MgSiBi2 (space group #123) was studied in PET-OMat-S (machine-learned potential), where its formation energy equals 0.3 eV per atom. the niobium tungsten boride NbWB2 (space group #38) was studied in DFT (r2SCAN), where its formation energy equals -0.6 eV per atom. Within DFT (r2SCAN), the chromium vanadium selenide CrV3Se6 (space group #2) is found to have a formation energy of -0.9 eV per atom. Zr4N3 (space group R-3m) was studied in DFT-PBEsol, where its formation energy equals -1.7 eV per atom. Within PBE+D3, yttrium tetraboride (space group #127) is found to have a formation energy of -0.6 eV per atom. When it is measured, the formation enthalpy is -261.7 kJ/mol, or -0.5425 eV/atom (UB4 type, 298 K, reaction calorimetry with Pt). Within DFT (r2SCAN), KTeOF3 (space group #4) is found to have a formation energy of -2.2 eV per atom. Within hybrid DFT (HSE06), Zr8NiPtAlGa (space group #75) (2/2 SL) is found to have a formation energy of -0.5 eV per atom. Within DFT (r2SCAN), intermetallic Ir6CuGa5 (space group #65) is found to have a formation energy of -0.4 eV per atom. Within hybrid DFT (HSE06), Na2RuZnC6N6 (space group Fm-3m) is found to have a formation energy of 0.0 eV per atom. Within HSEsol, β-FeSe (space group P4/nmm) is found to have a formation energy of -0.5 eV per atom. When it is measured, the formation enthalpy is -75.3 kJ/mol (298 K). the cerium iridium cobalt silicide CeIrCoSi2 (space group #5) was studied in DFT-PBEsol, where its formation energy equals -0.9 eV per atom. PbSi4O9 (space group C2) was studied in DFT (r2SCAN), where its formation energy equals -2.7 eV per atom. Zn3GaO4 (space group I-42m) was studied in DFT (r2SCAN), where its formation energy equals -1.6 eV per atom. Within DFT (r2SCAN), Zr2Rh3Ge (space group P63/mmc) is found to have a formation energy of -0.8 eV per atom. Within DFT (r2SCAN), CaScTeSe (space group R3m) is found to have a formation energy of -1.8 eV per atom. intermetallic Mn5Mo (space group #12) was studied in PET-OMat-S (machine-learned potential), where its formation energy equals 0.1 eV per atom.